Calculated properties

hexagonal EuMg5 (P6/mmm) | LDA+U+SOC | density of states N(E) averaged over approximately EF ± 0.2 eV: 0.573 states/eV per atom | highest spin moment of any atom: 6.745 Bohr magnetons | largest magnitude of the atomic orbital moment μL: 0.018 Bohr magnetons